DFT results

Compound  Space group  Functional  Result
CsLi(N3)2  P4/m  r²SCAN  cell volume 153.0 Å³; number of atoms in the cell 8
Al2Os2CaB  No. 123  r2SCAN+rVV10  cell volume V 97.14 Å³; number of formula units Z 1
B2 CoAl  Pm-3m  GGA-PBE  cell volume V (Z = 1) 23.18 Å³
epsilon-Ti2N  -  PET-OMat-S (machine-learned potential)  unit cell volume (Z = 2) 74.66 Å³
AgSr2  No. 12  r²SCAN  volume of the conventional unit cell 487.3 Å³; number of atoms in the cell 12
Al2TaHf3C2  No. 164  r²SCAN  volume of the conventional unit cell 254.2 Å³; number of atoms in the cell 16
ZnAs2  No. 33  r²SCAN  volume of the conventional unit cell 279.8 Å³; number of formula units Z 4
V2ThCaO8  No. 82  r2SCAN+U  cell volume (24 atoms) 301.7 Å³; volume per atom 12.57 Å³
Eu2NdPd2  R-3  PBE+U  cell volume (hexagonal axes) 1305 Å³; number of atoms in the cell 45
Cu3Hg2  No. 12  GGA-PBEsol  volume of the conventional unit cell 149.8 Å³; number of atoms in the cell 10
C2H9N4S4P  Cc  MACE-MPA-0+D3(BJ) (machine-learned potential)  cell volume V (80 atoms) 1014 Å³; volume per atom 12.67 Å³
Al3B3N4As2  No. 156  r2SCAN+rVV10  unit cell volume 135.3 Å³; number of atoms in the cell 12
LaFI2  No. 194  PET-MAD-S 1.6+D3(BJ) (machine-learned potential)  unit cell volume (8 atoms) 248.2 Å³; volume per atom 31.02 Å³
ScLuP2O8  No. 119  GGA-PBE  conventional cell volume (24 atoms) 273.4 Å³
BaBr2F  No. 64  r2SCAN+rVV10  cell volume (Z = 8) 878.7 Å³
AlOsO4  No. 14  DFT-LDA  unit cell volume 114.9 Å³; number of atoms in the cell 12; volume per atom 9.573 Å³